Simulation summary

Y3Ge5 in Fdd2
functional: DFT (r2SCAN)
unit cell volume (Z = 8): 1377 Å³

cubic NaF in Pm-3m, no. 221
functional: r2SCAN+D3
volume of the unit cell (Z = 1): 21.28 Å³
volume per atom: 10.64 Å³

orthorhombic NbGe in Cmcm, no. 63
functional: DFT (r2SCAN)
cell volume: 133.8 Å³
number of atoms in the cell: 8

Ni2In-type MnPtGa
functional: r2SCANh
unit cell volume: 91.62 Å³
number of formula units Z: 2

NbGeSb in P4/nmm
functional: rev-vdW-DF2
unit cell volume: 119.0 Å³
number of atoms in the cell: 6

cubic FeIr in Pm-3m, no. 221
functional: DFT (r2SCAN)
unit cell volume: 26.74 Å³
number of formula units Z: 1
volume per atom: 13.37 Å³

hexagonal Ag$_{2}$Bi in P6/mmm, no. 191
functional: MACE-MPA-0 (machine-learned potential)
cell volume (3 atoms): 69.50 Å³
volume per atom: 23.17 Å³

rhombohedral HgZn$_{4}$SSe$_{4}$ in R3m, no. 160
functional: DFT (PBEsol)
unit cell volume (hexagonal axes): 686.2 Å³
number of formula units Z: 3
volume per atom: 22.87 Å³